First-principles data

MgCu2GeTe4 (space group I-42m), temperature: 900, bands: hse06, carriers: holes, doping: 19 | AMSET without the carriers' screening of phonons (r2SCAN's bands fitted to HSE06's, with spin-orbit coupling) | hole mobility at 900 K (AMSET) 84 cm² V⁻¹ s⁻¹ | hole mobility μh at 900 K along the second-highest-mobility axis (AMSET) 81 cm² V⁻¹ s⁻¹ | fraction of hole scattering due to polar phonons in the pure crystal at 900 K 82 % | hole POP scattering rate at 900 K (undoped crystal) 33.7 per ps | AMSET-calculated mobility at 900 K for a hole concentration of 10¹⁹ cm⁻³ 64 cm² V⁻¹ s⁻¹ | AMSET electrical conductivity at 900 K for a hole concentration of 10¹⁹ cm⁻³ 104 S/cm